Simulation summary

Crystal  Symmetry  Theory  Result
hexagonal indium(II) sulfide  P6_3/mmc  PET-MAD-S 1.6+D3(BJ) (machine-learned potential)  cell volume V (8 atoms) 210.8 Å³
orthorhombic MnRu  Pmma  PBEsol  cell volume V (Z = 2) 47.56 Å³